Simulation summary

At the r2SCAN level, HfMgLi2O4 [#119] shows a mass per unit volume of 5.95 g cm⁻³, an energy above the convex hull of competing phases of 13 meV per atom and an atomization energy per atom of 5.81 eV/atom.
According to r2SCAN, RhLi3O3 [#2] has a mass per unit volume of 4.61 g cm⁻³, an energy above the convex hull of competing phases of 15 meV per atom and an atomization energy per atom of 4.32 eV/atom.
According to r2SCAN, Rh3Lu5 [#193] has a mass per unit volume of 11.43 g cm⁻³, an energy above the convex hull of competing phases of 26 meV per atom, an atomization energy per atom of 5.54 eV/atom and a density of states at the Fermi energy of 0.60 per eV per atom.
At the PBEsol level, MoVN2 [#123] shows a mass per unit volume of 7.845 g cm⁻³, a ⟨d_NN⟩ of 2.099 Å, a unit cell dimension a of 2.968 Å, a unit-cell parameter c of 4.202 Å and a V-site bond length averaged over the 6 nearest neighbours of 2.100 Å.
According to r2SCAN, lanthanum platinum borocarbide [#139] has a mass per unit volume of 11.53 g cm⁻³, an energy above the convex hull of competing phases of 20 meV per atom, an atomization energy per atom of 6.60 eV/atom and a density of states at the Fermi energy of 0.34 per eV per atom.
According to r2SCAN, PdBa2Li7 [#160] has a mass per unit volume of 2.54 g cm⁻³, an energy above the convex hull of competing phases of 40 meV per atom, an atomization energy per atom of 2.02 eV/atom and a density of states at the Fermi energy of 0.54 per eV per atom.
According to r2SCAN, MgPbF6 [#148] has a mass per unit volume of 5.23 g cm⁻³, an energy above the convex hull of competing phases of -34 meV per atom and an atomization energy per atom of 3.98 eV/atom.
According to r²SCAN+rVV10, RuRbBrF5 [#38] has a mass per unit volume of 3.81 g cm⁻³, an energy above the convex hull of competing phases of 47 meV per atom and an atomization energy per atom of 3.78 eV/atom.
In experiments on GaTeBr (phase not stated), the density is 4.83 g/cm³. According to r²SCAN+rVV10, GaTeBr [#156] has a mass per unit volume of 4.77 g cm⁻³, an energy above the convex hull of competing phases of 23 meV per atom and an atomization energy per atom of 2.99 eV/atom.
According to r²SCAN+rVV10, Li4CuAlSe4 [P21/m] has a mass per unit volume of 3.92 g cm⁻³, an energy above the convex hull of competing phases of 24 meV per atom and an atomization energy per atom of 3.65 eV/atom.
Measurements on NaLiSO4 (hexagonal, P31c) find a density of 2.54 g/cm³. According to r2SCAN, sodium lithium sulfate [#82] has a mass per unit volume of 2.52 g cm⁻³, an energy above the convex hull of competing phases of 24 meV per atom and an atomization energy per atom of 4.41 eV/atom.
According to r2SCAN, Co17Sc2 [#166] has a mass per unit volume of 7.91 g cm⁻³, an energy above the convex hull of competing phases of 14 meV per atom, an atomization energy per atom of 4.73 eV/atom and a density of states at the Fermi energy of 0.84 per eV per atom.
According to r2SCAN, PClF2 [#11] has a mass per unit volume of 1.97 g cm⁻³, an energy above the convex hull of competing phases of 37 meV per atom and an atomization energy per atom of 3.52 eV/atom.
At the r²SCAN+rVV10 level, CuAgO2 [#12] shows a mass per unit volume of 7.28 g cm⁻³, an energy above the convex hull of competing phases of 32 meV per atom and an atomization energy per atom of 3.77 eV/atom.
As measured, PbBr2 (Pnma) has a density of 6.66 g/cm³ and a cohesive energy of 167.6 kcal/mol (298 K). At the r²SCAN+rVV10 level, cotunnite-type plumbous bromide [#62] shows a mass per unit volume of 6.73 g cm⁻³, an energy above the convex hull of competing phases of -393 meV per atom and an atomization energy per atom of 3.08 eV/atom.
According to r2SCAN, Be2SiON2 [#119] has a mass per unit volume of 3.18 g cm⁻³, an energy above the convex hull of competing phases of 31 meV per atom and an atomization energy per atom of 6.01 eV/atom.